Calculated properties

According to r2SCAN+rVV10 shifted to the HSE06 gap, C12H14Cu3N16O6 in #2 has a calculated energy difference ΔE (absorption onset minus band gap) of 0.58 eV, an absorption threshold for vertical transitions at α = 10 μm⁻¹ of 3.38 eV, a coefficient of direct absorption for 589 nm light of 0.00 per μm and a maximum theoretical PV efficiency for a 0.5-micrometer-thick absorber (direct absorption only) of 2.7 %.

According to r2SCAN+rVV10 shifted to the HSE06 gap, C12H10Cu3I3N6 in P-1 has a calculated energy difference ΔE (absorption onset minus band gap) of 0.11 eV, an absorption threshold for vertical transitions at α = 10 μm⁻¹ of 3.14 eV, a coefficient of direct absorption for 589 nm light of 0.00 per μm and a maximum theoretical PV efficiency for a 0.5-micrometer-thick absorber (direct absorption only) of 7.7 %.

According to r2SCAN shifted to the HSE06 gap, calcium beryllium zirconium nitride (CaBeZr2N4) in #63 has a calculated energy difference ΔE (absorption onset minus band gap) of 0.74 eV, an absorption threshold for vertical transitions at α = 10 μm⁻¹ of 2.63 eV, a coefficient of direct absorption for 589 nm light of 0.71 per μm and a maximum theoretical PV efficiency for a 0.5-micrometer-thick absorber (direct absorption only) of 13.3 %.

According to r2SCAN+rVV10 shifted to the HSE06 gap, NaPdPSe4 in #140 has a calculated energy difference ΔE (absorption onset minus band gap) of 0.77 eV, an absorption threshold for vertical transitions at α = 10 μm⁻¹ of 2.69 eV, a coefficient of direct absorption for 589 nm light of 0.00 per μm and a maximum theoretical PV efficiency for a 0.5-micrometer-thick absorber (direct absorption only) of 9.1 %.

At the r2SCAN shifted to the HSE06 gap level, Ba5Bi5O13 in C2 shows a calculated energy difference ΔE (absorption onset minus band gap) of 0.02 eV, an absorption threshold for vertical transitions at α = 10 μm⁻¹ of 2.62 eV, a coefficient of direct absorption for 589 nm light of 6.9 per μm and a maximum theoretical PV efficiency for a 0.5-micrometer-thick absorber (direct absorption only) of 30.0 %.

At the r2SCAN+U+rVV10 shifted to the HSE06 gap level, barium manganese bromide (BaMnBr5) in #15 shows a calculated energy difference ΔE (absorption onset minus band gap) of 0.15 eV, an absorption threshold for vertical transitions at α = 10 μm⁻¹ of 1.76 eV and a maximum theoretical PV efficiency for a 0.5-micrometer-thick absorber (direct absorption only) of 27.9 %.

At the r2SCAN+rVV10 shifted to the HSE06 gap level, SrSn3I8 in R-3m shows a calculated energy difference ΔE (absorption onset minus band gap) of 0.23 eV, an absorption threshold for vertical transitions at α = 10 μm⁻¹ of 3.21 eV, a coefficient of direct absorption for 589 nm light of 0.00 per μm and a maximum theoretical PV efficiency for a 0.5-micrometer-thick absorber (direct absorption only) of 5.9 %.

At the r2SCAN+rVV10 shifted to the HSE06 gap level, KCd4AsP2 in #166 shows a calculated energy difference ΔE (absorption onset minus band gap) of 0.04 eV, an absorption threshold for vertical transitions at α = 10 μm⁻¹ of 2.05 eV, a coefficient of direct absorption for 589 nm light of 17 per μm and a maximum theoretical PV efficiency for a 0.5-micrometer-thick absorber (direct absorption only) of 16.3 %.

According to r2SCAN+rVV10 shifted to the HSE06 gap, BaCaMgSbP in #36 has a calculated energy difference ΔE (absorption onset minus band gap) of 0.20 eV, an absorption threshold for vertical transitions at α = 10 μm⁻¹ of 2.47 eV, a coefficient of direct absorption for 589 nm light of 4.2 per μm and a maximum theoretical PV efficiency for a 0.5-micrometer-thick absorber (direct absorption only) of 25.5 %.

According to r2SCAN+rVV10 shifted to the HSE06 gap, potassium bismuth neptunium sulfide (K2BiNpS4) in #10 has a calculated energy difference ΔE (absorption onset minus band gap) of 0.19 eV, an absorption threshold for vertical transitions at α = 10 μm⁻¹ of 3.92 eV, a coefficient of direct absorption for 589 nm light of 1.3 per μm and a maximum theoretical PV efficiency for a 0.5-micrometer-thick absorber (direct absorption only) of 20.9 %.

At the r2SCAN shifted to the HSE06 gap level, MgHgSnS4 in Imma shows a calculated energy difference ΔE (absorption onset minus band gap) of 0.11 eV, an absorption threshold for vertical transitions at α = 10 μm⁻¹ of 2.92 eV, a coefficient of direct absorption for 589 nm light of 5.5 per μm and a maximum theoretical PV efficiency for a 0.5-micrometer-thick absorber (direct absorption only) of 29.9 %.

At the r2SCAN+rVV10 shifted to the HSE06 gap level, SrGeSe3 in #14 shows a calculated energy difference ΔE (absorption onset minus band gap) of 0.30 eV and a maximum theoretical PV efficiency for a 0.5-micrometer-thick absorber (direct absorption only) of 23.2 %.

At the r2SCAN+rVV10 shifted to the HSE06 gap level, tin hexaselenohypodiphosphate in #14 shows a calculated energy difference ΔE (absorption onset minus band gap) of 0.29 eV, an absorption threshold for vertical transitions at α = 10 μm⁻¹ of 2.43 eV, a coefficient of direct absorption for 589 nm light of 1.8 per μm and a maximum theoretical PV efficiency for a 0.5-micrometer-thick absorber (direct absorption only) of 19.3 %.

According to r2SCAN+rVV10 shifted to the HSE06 gap, lanthanum gallium telluride (La5GaTe8) in #82 has a calculated energy difference ΔE (absorption onset minus band gap) of 0.47 eV, an absorption threshold for vertical transitions at α = 10 μm⁻¹ of 2.11 eV, a coefficient of direct absorption for 589 nm light of 9.7 per μm and a maximum theoretical PV efficiency for a 0.5-micrometer-thick absorber (direct absorption only) of 18.2 %.

According to r2SCAN shifted to the HSE06 gap, barium niobium oxide (BaNb2O4) in #57 has a calculated energy difference ΔE (absorption onset minus band gap) of 0.13 eV, an absorption threshold for vertical transitions at α = 10 μm⁻¹ of 2.01 eV, a coefficient of direct absorption for 589 nm light of 14 per μm and a maximum theoretical PV efficiency for a 0.5-micrometer-thick absorber (direct absorption only) of 27.2 %.

At the r2SCAN shifted to the HSE06 gap level, UNpO5 in C2/c shows a calculated energy difference ΔE (absorption onset minus band gap) of 0.00 eV, an absorption threshold for vertical transitions at α = 10 μm⁻¹ of 3.71 eV, a coefficient of direct absorption for 589 nm light of 0.00 per μm and a maximum theoretical PV efficiency for a 0.5-micrometer-thick absorber (direct absorption only) of 10.4 %.